Cd1 Hg1 Mg2 Se4 (I-42m), In substitutional on Cd (In_Cd); HSE06; (+1/0) defect level above the top of the valence band 1.96 eV; (+1/0) defect level below the bottom of the conduction band 0.02 eV
C22H12S2 (P21), +3% shear strain between [010] and [100]; GW (G0W0@PBEsol) (remark: doubtful: the cells may differ in a second way, such as a distortion that only some of them made, so their differences needn't come from the stated change); computed direct band gap 2.751 eV
Ca1 Cs1 H4 K1 (I4mm); PET-OMAD-S+D3(BJ) (machine-learned potential); compression modulus 19 GPa
SrAu(SeO3)2 (C2/c); r²SCAN; number of electrons in occupied 5d states per Au atom 9.2; centre of gravity of the occupied Au 5d states with respect to the top of the valence band -3.58 eV; number of electrons in occupied 4p states per Se atom 2.1; centre of gravity of the occupied Se 4p states with respect to the top of the valence band -5.98 eV; number of electrons in occupied 2p states per O atom 4.9; centre of gravity of the occupied O 2p states with respect to the top of the valence band -3.91 eV
Na2AgIn3 (Cm); r²SCAN+rVV10; computed bandgap energy 0.00 eV
HfTiMo2N2 (Pm), +6.75% shear strain between [001] and [010]; HSE06; N(E) within ~0.2 eV of E_F 0.329 states/eV per atom
S1 Se1 Zn2 (Pm), Sb substitutional on S (Sb_S) (site 1 of 3), 1 in 6; LDA+U (remark: doubtful); computed maximum bandgap in the neighbourhood of the Fermi energy 0.512 eV
Ba1 N1 Nb1 O2 (P4mm); r²SCAN; hole effective mass m_h* in the (001) plane 6.0 m₀; c-axis hole effective mass 0.28 m₀
Cs3 F8 K1 Rb4 (R-3m); r²SCAN; electric field gradient (EFG) V_zz at cesium nuclei 3.84 ×10²¹ V/m²; asymmetry parameter η of the Cs EFG tensor 0.05; Cs quadrupolar coupling magnitude 0.318 MHz; highest zero-field quadrupole resonance frequency of the Cs nuclei 0.068 MHz; electric field gradient (EFG) V_zz at potassium nuclei -0.79 ×10²¹ V/m²; asymmetry parameter η of the K EFG tensor 0.00
C12H12ClFN2O3 (P-1); r²SCAN+rVV10; distance between the nearest carbon and chlorine atoms 1.78 angstrom
Al2 La1 Pd1 (Cmcm); r²SCAN; ρλ figure of merit along the worst transport axis 28.1 ×10⁻¹⁶ Ω m²
As10 P2 Ru3 (P-1); PBEsol (remark: doubtful); average electronic part of the relative permittivity 23.20; direction-averaged n(0) 4.817